Computed values

1. intermetallic TaIr2Zn (Pmmm, no. 47): r²SCAN density of states at the Fermi level with spin-orbit coupling 0.44 per eV per atom, E_coh with spin-orbit coupling 6.01 eV per atom
2. Hf3Al3N (hafnium aluminum nitride) (Fd-3m, no. 227): r²SCAN density of states at the Fermi level with spin-orbit coupling 0.38 per eV per atom, E_coh with spin-orbit coupling 5.68 eV per atom
3. Ni21Pt2B6 (Fm-3m): r²SCAN density of states at the Fermi level with spin-orbit coupling 0.88 per eV per atom, E_coh with spin-orbit coupling 5.14 eV per atom
4. Mg2Pt5ZnB2 (magnesium platinum zinc boride) (P4/mbm, no. 127): r²SCAN density of states at the Fermi level with spin-orbit coupling 0.32 per eV per atom, E_coh with spin-orbit coupling 4.87 eV per atom
5. PbMnIn4S8 (R3m): r²SCAN density of states at the Fermi level with spin-orbit coupling 0.11 per eV per atom
6. SbTeSe3 (P2_1/m, no. 11): r2SCAN+rVV10 density of states at the Fermi level with spin-orbit coupling 0.39 per eV per atom
7. SrAu2Te2 (strontium gold telluride) (P-3m1, no. 164): r2SCAN+rVV10 density of states at the Fermi level with spin-orbit coupling 0.04 per eV per atom
8. K2Pd2NpSe4 (C2/m): r2SCAN+rVV10 density of states at the Fermi level with spin-orbit coupling 0.56 per eV per atom
9. FeAlSb6 (iron aluminum antimonide) (C2/m, no. 12): r2SCAN+rVV10 density of states at the Fermi level with spin-orbit coupling 0.34 per eV per atom
10. RbK2SnSb3 (Cm): r2SCAN+rVV10 density of states at the Fermi level with spin-orbit coupling 0.016 per eV per atom
11. Mo3Te2Se2S2 (P3m1, no. 156): r2SCAN+rVV10 density of states at the Fermi level with spin-orbit coupling 0.08 per eV per atom
12. skutterudite BaPt4Ge12: r²SCAN density of states at the Fermi level with spin-orbit coupling 0.48 per eV per atom
13. TlMo3Se3 (thallium molybdenum selenide) (P6_3/m, no. 176): r2SCAN+rVV10 density of states at the Fermi level with spin-orbit coupling 0.015 per eV per atom
14. intermetallic RuPd12Pt3 (P4/mmm, no. 123): r²SCAN density of states at the Fermi level with spin-orbit coupling 1.33 per eV per atom
15. Li4Pd2TlGe (lithium palladium thallium germanide) (P-4m2, no. 115): r²SCAN density of states at the Fermi level with spin-orbit coupling 0.34 per eV per atom
16. intermetallic RhPtAu2Bi6 (P2_1/c, no. 14): r2SCAN+rVV10 density of states at the Fermi level with spin-orbit coupling 0.46 per eV per atom